Formula  Space group  System  Theory  Highest power factor over relaxation time (300 K) [×10¹⁰ W/(m K² s)]  Highest power factor over relaxation time (600 K) [×10¹⁰ W/(m K² s)]  Highest power factor over relaxation time (900 K) [×10¹⁰ W/(m K² s)]
As₂CaGa₂  R-3m  n-type conduction  HSE06+SOC  17  46  82
zinc tantalate  Imm2  n-type conduction  HSE06+SOC  22  45  64